Simulation summary

BaC4O4 (I4/mcm), (112) surface, ending in O over CO2, from the bulk band edges / HSE / surface ionization energy 6.53 eV
Zn₂PdZr (Cmcm, orthorhombic) / r²SCAN / absorption of a small sphere in water (400 to 700 nm) 17 μm²/μm³ / absorption of a small sphere in water (700 to 1350 nm) 5.7 μm²/μm³
B1 lanthanum nitride / rSCAN (remark: doubtful: it includes the strain energy of another functional's geometry) / energy relative to the wurtzite structure -14.59 meV/atom
SnZnPb₂Se₂S₂ (Pm, monoclinic) / GGA-PBEsol / density 6.876 g/cm³ / mean distance to the nearest neighbour 2.651 Å / lattice constant a 7.091 Å / lattice constant b 4.040 Å / lattice constant c 20.76 Å / β of the conventional cell 90.10 °
Cu₂Ag₇ (C2/m, monoclinic), (100) surface, 8.6 Å film / BEEF-vdW / density of states within about 0.2 eV of the Fermi level 0.267 states/eV per atom
Pt(111)/InBi(001) stack, fit 2 / r2SCAN+rVV10 / work of separation 1.73 J/m² / shortest distance across 2.62 Å / contact potential 1.36 eV
Pt₃Ge(112)/Co₂FeAl(110) stack / r2SCAN+rVV10 / work of separation 4.02 J/m² / shortest distance across 2.41 Å / contact potential 0.17 eV
HfTl₂O₃ (P2₁/m, monoclinic) / r2SCAN+rVV10 / binding energy of chains 428 meV/Å
V₂Ta₂CN (Pm, monoclinic) / PET-OMAD-S (machine-learned potential) / lowest optical phonon at the zone centre (negative if imaginary) 142.5 cm⁻¹
ZrGaCuTe₃ (P2₁/m, monoclinic) / r2SCAN+rVV10 / calculated band gap 0.06 eV
CuAs₃O₈ (C2/m, monoclinic) / r²SCAN / density 4.37 g/cm³
MnLaOSe₂ (C2/m, monoclinic), at 600 K / r²SCAN / frequency below which heat is carried in 100 nm grains (50%) 65 cm-1 / frequency below which heat is carried in 100 nm grains (90%) 136 cm-1
U₂EuCaO₈ (R3̄m, rhombohedral) / r²SCAN / shear modulus 62.2 GPa / Young's modulus 166 GPa / Poisson ratio 0.33 / density 8.48 g/cm³ / hydrostatic bulk modulus 163 GPa / universal anisotropy index 1.7
AgCu₄U (F4̄3m, cubic), (100) surface, top layer a half-occupied layer of Ag, then 2 Cu / r²SCAN / surface energy 1.50 J/m2
VPO5, neutral V-on-P antisite in a sheet, 28-atom cell / GGA-PBEsol / ionization energy 7.74 eV
C₄H₁₂Cl₄S₂Sn (P2₁/c, monoclinic), 119Sn nuclear gamma resonance (NGR) spectrum / r2SCAN+rVV10 / isomer shift against CaSnO3 or SnO2 (Sn) 0.89 mm/s / quadrupole splitting (Sn) -0.19 mm/s / field gradient Vzz (Sn) 2.31 ×10²¹ V/m² / field gradient's asymmetry (Sn) 0.13
KScS₂O₈ (P3̄m1, trigonal) / r2SCAN shifted to the HSE06 gap / refractive index at 589 nm (across c) 1.59 / refractive index at 589 nm (along c) 1.60; vs measured: KScS2O8 (phase not stated): refractive index = 1.528 (single crystal, at 589 nm, in the basal plane, crystals regarded as uniaxial positive)
PaIn₂RbBr₈ (P2/m, monoclinic) / r2SCAN+rVV10 / energy above hull 79 meV/atom / cohesive energy 3.41 eV/atom / density 4.37 g/cm³ / formation energy with spin-orbit coupling -1.346 eV/atom
zinc-blende Si₀.₅Ge₀.₅ (F4̄3m, cubic), +2.25% uniaxial strain along [110], other dimensions held / WC / lowest optical phonon at the zone centre (negative if imaginary) 395.4 cm⁻¹
VRh4Zn3 (Pmmm) / r²SCAN / bulk modulus 203 GPa
AlPd₄Sr (P4/mmm, tetragonal), (100) surface / r²SCAN / surface energy 1.07 J/m2
GaB₃As₃Sb (P3m1, trigonal) / r²SCAN / lowest optical phonon at the zone centre (negative if imaginary) 66.22 cm⁻¹
Pt₂NbSSe₅ (P3m1, trigonal) / DFT-LDA (remark: doubtful: it includes the strain energy of another functional's geometry) / energy of formation -0.55 eV/atom
In₂Mg₄CuAgS₈ (Pm, monoclinic) / r²SCAN / volume 22.7 Å³/atom
FeBa₂TeO₆ (C2/m, monoclinic) / r2SCAN+U / largest spin moment within a sphere 3.39 μB
carbon (C) (Fd3̄m, cubic), nearest-neighbor N_C–S_C pair / r²SCAN (remark: N_C–S_C(-1) has rearranged away from the named sites) / metastable transition level above valence band (0/-1) 3.29 eV
FeBiF₆ (R3̄, rhombohedral) / r2SCAN+U / gap slope with pressure 22.4 meV/GPa / calculated gap slope with log volume -0.27 eV / calculated least direct gap slope with log volume -0.25 eV / log moment slope with log volume -0.01 / hydrostatic bulk modulus 12.0 GPa
VNiK₂S₄ (Fddd, orthorhombic) / r2SCAN+rVV10 / Neel temperature 46 K / mean field temperature 61 K / Curie Weiss temperature -61 K / magnon bandwidth 40 meV / fastest magnon speed 27 km/s / slowest magnon speed 16 km/s
FePaP₂O₈ (P1̄, triclinic) / HSE / sizes of the largest moments within atomic spheres (Fe) 3.52 μB / sizes of the largest moments within atomic spheres (Pa) 0.86 μB
NaErO2 (C2/c), Tm on Na's site, site 4e at 0 0.82 0.25, in the growth that favours it most / r2SCAN with HSE06 band edges (remark: further charges may be stable) / formation energy with Fermi level in mid gap -1.05 eV
KLaSiC₄N₈ (P2₁2₁2, orthorhombic), holes / HSE06 + spin-orbit coupling / Seebeck coefficient at 900 K (doping 1e+18 per cm³) 770 μV/K / Seebeck coefficient at 900 K (doping 1e+19 per cm³) 571 μV/K / Seebeck coefficient at 900 K (doping 1e+20 per cm³) 373 μV/K / Seebeck coefficient at 900 K (doping 1e+21 per cm³) 172 μV/K
nickel monoaluminide (NiAl) (C2/m, monoclinic) / r²SCAN / elastic constant (C44) 128 GPa / elastic constant (C55) 97.9 GPa / elastic constant (C66) 98.7 GPa / elastic constant (C15) 10.7 GPa / elastic constant (C25) 9.7 GPa / elastic constant (C35) -44.8 GPa